DFT results

Task: estimate the SevenNet-0 (machine-learned potential) result for hexagonal MoN (molybdenum mononitride) (P63/mmc).
Answer: unit cell volume 81.79 Å³, number of formula units Z 4 and volume per atom 10.22 Å³

Task: estimate the CHGNet 0.3.0 (machine-learned potential) result for NbPt3 (Pm-3m).
Answer: unit cell volume (4 atoms) 64.11 Å³ and volume per atom 16.03 Å³

Task: estimate the DFT (PBEsol) result for tetragonal Cu2GaAlTe4 (I-4).
Answer: unit cell volume 429.4 Å³, number of formula units Z 2 and volume per atom 26.84 Å³

Task: estimate the MACE-MPA-0 (machine-learned potential) result for tetragonal Sr3ZrTiO7 (I4mm).
Answer: unit cell volume (Z = 2) 346.7 Å³

Task: estimate the r2SCAN meta-GGA result for monoclinic InTa8B2Te8 (Cm).
Answer: unit cell volume 994.5 Å³ and number of formula units Z 2

Task: estimate the DFT (PBEsol) result for BaZn2O3 (Immm).
Answer: unit cell volume (Z = 2) 156.9 Å³ and volume per atom 13.07 Å³

Task: estimate the r2SCAN meta-GGA result for tetragonal Pt2ZnAl (P4/mmm).
Answer: unit cell volume (4 atoms) 57.04 Å³

Task: estimate the r2SCAN meta-GGA result for Ru3Ge2 (P21/m).
Answer: unit cell volume (Z = 4) 274.6 Å³

Q: What does r2SCAN+rVV10 give for Tl2SrTiS4 (I-42m)?
A: The unit cell volume (Z = 2) is 416.2 Å³.

Task: estimate the CHGNet 0.3.0+D3(BJ) (machine-learned potential) result for tetragonal bismuth oxychloride (P4/nmm).
Answer: unit cell volume 110.5 Å³ and number of formula units Z 2

Task: estimate the HSE12s+SOC result for cubic GaPbBi2 (Fm-3m).
Answer: unit cell volume (Z = 4) 471.3 Å³ and volume per atom 29.46 Å³

Task: estimate the DFT (PBEsol) result for tetragonal SiGe3 (P-4m2).
Answer: unit cell volume 88.06 Å³ and number of formula units Z 1

Q: What does r2SCAN meta-GGA give for NiSiN2 (I212121)?
A: The unit cell volume is 159.2 Å³ and the number of atoms in the cell is 16.

Task: estimate the r2SCAN meta-GGA result for tetragonal Ti5TaSb2 (P-4m2).
Answer: unit cell volume 142.0 Å³ and number of formula units Z 1

Task: estimate the DFT (PBEsol) result for rhombohedral WSi4C5 (R3m).
Answer: unit cell volume (hexagonal axes) 324.8 Å³ and number of atoms in the cell 30

Q: What does RPBE give for GaScN2 (P4/mmm)?
A: The unit cell volume (4 atoms) is 44.32 Å³.

Q: What does DFT (PBEsol) give for rhombohedral ordered AlP0.2As0.8 (R3m)?
A: The unit cell volume (hexagonal axes) is 672.2 Å³, the number of atoms in the cell is 30 and the volume per atom is 22.41 Å³.

Q: What does HSE06 hybrid DFT give for cubic BaFeO3 (Pm-3m)?
A: The unit cell volume is 61.13 Å³ and the number of formula units Z is 1.

Q: What does PET-OMAD-S (machine-learned potential) give for CaP4 (P21/c)?
A: The unit cell volume (Z = 2) is 224.5 Å³.

Task: estimate the HSE06 hybrid DFT result for Na3AsSe4 (I-43m).
Answer: unit cell volume 403.3 Å³ and number of formula units Z 2

Q: What does SevenNet-0+D3(BJ) (machine-learned potential) give for orthorhombic HInO2 (Pmn21)?
A: The unit cell volume is 81.70 Å³ and the number of formula units Z is 2.

Q: What does optB88-vdW give for hexagonal MgPb3 (P-6m2)?
A: The unit cell volume is 120.8 Å³ and the number of formula units Z is 1.

Task: estimate the r2SCAN meta-GGA result for triclinic Lu3TaO7 (P-1).
Answer: unit cell volume (22 atoms) 279.4 Å³

Task: estimate the HSE06 hybrid DFT result for Cs3Bi2Br9 (P-3m1).
Answer: unit cell volume (Z = 1) 575.7 Å³ and volume per atom 41.12 Å³

Q: What does rVV10 give for monoclinic C12F8N4S2 (C2/m)?
A: The unit cell volume (52 atoms) is 656.6 Å³.

Q: What does r2SCAN meta-GGA give for Sc2InSe (R3m)?
A: The unit cell volume (hexagonal axes) is 270.8 Å³ and the number of atoms in the cell is 12.

Task: estimate the PET-OMAD-S (machine-learned potential) result for trigonal Zn2PI (P3m1).
Answer: unit cell volume (4 atoms) 100.2 Å³ and volume per atom 25.04 Å³

Q: What does r2SCAN meta-GGA give for Mg6AlSn (Amm2)?
A: The unit cell volume is 346.4 Å³ and the number of atoms in the cell is 16.

Q: What does r2SCAN meta-GGA give for tetragonal Mg8Ag6AlGa (I4/mmm)?
A: The unit cell volume is 582.6 Å³ and the number of atoms in the cell is 32.

Q: What does r2SCAN meta-GGA give for VMoO5 (P4/n)?
A: The unit cell volume is 190.8 Å³ and the number of formula units Z is 2.

Q: What does r2SCAN meta-GGA give for monoclinic TaO2 (tantalum dioxide) (P21/c)?
A: The unit cell volume is 139.9 Å³ and the number of formula units Z is 4.

Task: estimate the r2SCAN+rVV10 result for cubic TiO2 (titanium dioxide) (Pn-3m).
Answer: unit cell volume 74.28 Å³ and number of formula units Z 2